formula  space group  system  method  remark  result
Rh2Si  Pnma  (100) surface, 10.7 Å film  r2SCAN+rVV10  -  D(E) averaged from about 0.2 eV below to about 0.2 eV above E_F 0.739 states/eV per atom
Nb4Ag3  P6/mmm  -  DFT-LDA  -  D(E) averaged from about 0.2 eV below to about 0.2 eV above E_F 0.991 states/eV per atom
Fe₄Al₃Ge  P4/mmm  -  HSE06 hybrid DFT  doubtful: the cells may be in different spin or electronic states, so their differences needn't come from the stated change  D(E) averaged from about 0.2 eV below to about 0.2 eV above E_F 0.159 states/eV per atom; spin polarization ratio near the Fermi energy -5.53 %; maximum local spin moment 1.369 μB
NbSn₂S₂Se₄  P3m1  (0001) biaxial strain, ε = +1.2%  DFT-LDA  -  D(E) averaged from about 0.2 eV below to about 0.2 eV above E_F 0.623 states/eV per atom
V₂PtGa  P4/mmm  -  GGA-PBEsol  -  D(E) averaged from about 0.2 eV below to about 0.2 eV above E_F 1.011 states/eV per atom; avg. Fermi velocity v_F 3.201 10⁵ m/s; G_H 56.51 GPa; Hill Young's modulus E_H 155.7 GPa; single-crystal elastic constant C11 240.2 GPa; single-crystal elastic constant C12 215.3 GPa
Zr2Ag  I4/mmm  -  r2SCAN meta-GGA  -  D(E) averaged from about 0.2 eV below to about 0.2 eV above E_F 0.550 states/eV per atom; avg. Fermi velocity v_F 4.270 10⁵ m/s
Ni5SiSe2  I4/mmm  sheet, 2 layers  r2SCAN meta-GGA  -  D(E) averaged from about 0.2 eV below to about 0.2 eV above E_F 0.548 states/eV per atom
ordered Sn₀.₆Si₀.₁Ge₀.₃  Imm2  -  DFT-LDA  -  D(E) averaged from about 0.2 eV below to about 0.2 eV above E_F 0.116 states/eV per atom
PbSi₂Ge₃  Imm2  fixed SnSi₂Ge₃ cell  GGA-PBEsol  -  D(E) averaged from about 0.2 eV below to about 0.2 eV above E_F 0.068 states/eV per atom
GeSiC  Ima2  -  DFT-LDA  -  D(E) averaged from about 0.2 eV below to about 0.2 eV above E_F 0.384 states/eV per atom
LaZnCu₄  F4̄3m  fixed LaAuCu₄ cell  HSE06 hybrid DFT  -  D(E) averaged from about 0.2 eV below to about 0.2 eV above E_F 0.389 states/eV per atom
CdLa₃O  Pm3̄m  -1% [110] uniaxial strain  HSE12s  doubtful  D(E) averaged from about 0.2 eV below to about 0.2 eV above E_F 0.567 states/eV per atom
Ba3Ga4Pb2  C2/m  -  GGA-PBEsol  -  D(E) averaged from about 0.2 eV below to about 0.2 eV above E_F 0.425 states/eV per atom
Zr₄InC₂S  P6̄m2  -  DFT-LDA  -  D(E) averaged from about 0.2 eV below to about 0.2 eV above E_F 0.255 states/eV per atom
NiPtAl2  P4/mmm  +1.6% uniaxial strain along [001]  rVV10  -  D(E) averaged from about 0.2 eV below to about 0.2 eV above E_F 0.459 states/eV per atom; avg. Fermi velocity v_F 6.125 10⁵ m/s; total energy per atom referenced to zero strain 0.882 meV per atom; uniaxial stress (tension positive) 1.019 GPa
Zr2Te  Cmcm  +3% biaxial strain in the (010) plane  HSEsol+SOC  -  D(E) averaged from about 0.2 eV below to about 0.2 eV above E_F 0.450 states/eV per atom
VSe2  P63mc  on the lattice of VS2  GGA-PBEsol  -  D(E) averaged from about 0.2 eV below to about 0.2 eV above E_F 0.764 states/eV per atom
MoNi₃  R3̄m  fixed MoPd₃ cell  r2SCAN meta-GGA  -  D(E) averaged from about 0.2 eV below to about 0.2 eV above E_F 1.310 states/eV per atom; avg. Fermi velocity v_F 3.033 10⁵ m/s
NiCuAl₂ (110)  Fm3̄m  8.2 Å thick film  HSE06 hybrid DFT  -  D(E) averaged from about 0.2 eV below to about 0.2 eV above E_F 0.352 states/eV per atom
Ni2CuSn  I4/mmm  -  r2SCAN meta-GGA  -  D(E) averaged from about 0.2 eV below to about 0.2 eV above E_F 0.544 states/eV per atom; avg. Fermi velocity v_F 5.354 10⁵ m/s
WAs2  Cmc21  -  rSCAN  -  D(E) averaged from about 0.2 eV below to about 0.2 eV above E_F 0.180 states/eV per atom
TiV2SiC4  P3m1  -  mBEEF  -  D(E) averaged from about 0.2 eV below to about 0.2 eV above E_F 0.446 states/eV per atom
TiVC  R-3m  -  HSE06 hybrid DFT  -  D(E) averaged from about 0.2 eV below to about 0.2 eV above E_F 0.435 states/eV per atom
CaPtZn₃ (110)  Cmcm  20.5 Å thick film  GGA-PBEsol  -  D(E) averaged from about 0.2 eV below to about 0.2 eV above E_F 0.399 states/eV per atom